Simulation summary

[DFT-PBEsol] Zn₂MgSe₂Te in Imm2: volume of the unit cell (12 atoms) = 305.6 Å³
[DFT (r2SCAN)] Fe₄Pt₃Co in C2/m: volume of the unit cell = 215.1 Å³, number of atoms in the cell = 16
[SevenNet-l3i5 (machine-learned potential)] Ru₂NbSc in Fm3̄m: volume of the unit cell (Z = 4) = 259.8 Å³
[DFT (r2SCAN)] Sn₈Au₂Pd₃Co in Pm: volume of the unit cell = 297.6 Å³, number of formula units Z = 1, volume per atom = 21.26 Å³
[GFN1-xTB (tight binding)] PbTe in Cmcm: volume of the unit cell (Z = 4) = 241.3 Å³, volume per atom = 30.16 Å³
[hybrid DFT (HSE06)] GaSb in P4₂/mnm: volume of the unit cell = 244.8 Å³, number of formula units Z = 4, volume per atom = 30.59 Å³
[PET-OMAD-S+D3(BJ) (machine-learned potential)] C₄H₆S₂ in P2₁/c: volume of the unit cell (48 atoms) = 505.3 Å³
[WC] BiNaSe₂ in R3m: volume of the unit cell (hexagonal axes) = 323.9 Å³, number of atoms in the cell = 12
[DFT (r2SCAN)] NaGdPdO3 in C2/m: volume of the unit cell = 320.6 Å³, number of formula units Z = 4, volume per atom = 13.36 Å³
[DFT (r2SCAN)] In₂Al₃AsBi₄ in R3m: volume of the unit cell (hexagonal axes) = 979.2 Å³, number of atoms in the cell = 30
[DFT (r2SCAN)] Tb₅Al₄C₆H₂ in R3̄m: volume of the unit cell (hexagonal axes) = 698.7 Å³, number of formula units Z = 3
[DFT-PBEsol] PdNiSrSi in R3m: volume of the unit cell (hexagonal axes, 12 atoms) = 232.9 Å³
[DFT (r2SCAN)] AlCo₆Ge in P4/mmm: volume of the unit cell = 90.40 Å³, number of atoms in the cell = 8, volume per atom = 11.30 Å³
[DFT-PBEsol] GaNiMg in I4mm: volume of the unit cell (Z = 2) = 86.09 Å³
[DFT (r2SCAN)] AlIr₂NbLa in I4̄m2: volume of the unit cell (10 atoms) = 199.6 Å³
[DFT-PBE] InTe in P63/mmc: volume of the unit cell = 124.5 Å³, number of atoms in the cell = 4, volume per atom = 31.12 Å³